DFT results

PBEsol+DMFT predicts that monoclinic ordered RuAl₂.₂₅In₀.₇₅ in P2/m, no. 10 has a Sommerfeld constant of 0.720 mJ/(mol K²). PBEsol+DMFT gives VCrMnGe in F-43m (-2.4% uniaxial strain along [110]) a Sommerfeld constant of 17.560 mJ/(mol K²). DFT-r2SCAN gives orthorhombic RuSi (ruthenium silicide) in Pnma, no. 62 a lowest optical phonon frequency at Γ (imaginary shown as negative) of 131.5 cm⁻¹, an average linear CTE at 300 K of 6.551 ppm/K, a mean Gruneisen parameter ⟨γ⟩ (300 K) of 1.674, a C_p(300 K) of 44.64 J/(mol K) and a standard entropy at 298.15 K of 46.14 J/(mol K). DFT-r2SCAN gives Ni2In with Au on 5 of 16 Ni sites and Al on 4 of 8 In sites a reaction volume change ΔV/V_0 (elements → compound) of -10.2 %, a formation energy of -0.246 eV/atom and a decomposition energy (compound minus competing phases) of 0.11 eV/atom. r2SCAN, harmonic, at constant volume predicts that HfTaN2 in Pbcm has a r2SCAN harmonic phonon heat capacity at 298 K of 76.4 J/(mol K). PET-MAD, harmonic, at constant volume, on a structure that the potential relaxed and DFT didn't predicts that monoclinic Ga(HF₂)F₂ in P2₁/c, no. 14 has a harmonic vibrational heat capacity at T = 298 K using a machine-learning force field (MLFF) of 104.4 J/(mol K). PBEsol+DMFT predicts that hexagonal intermetallic Ni₅Cu in P6̄m2, no. 187 (under biaxial strain of -1.5% in the (0001) plane) has a Sommerfeld constant of 126.06 mJ/(mol K²). DFT-r2SCAN gives monoclinic intermetallic Sc₄AgAl in C2/m, no. 12 an energy above the convex hull of 52 meV atom⁻¹, a cohesive energy of 4.00 eV atom⁻¹, a D(E_F) of 0.63 per eV per atom, a bare electronic specific heat coefficient γ of 8.94 mJ/(mol K²) and a volumetric mass density of 4.05 g/cc.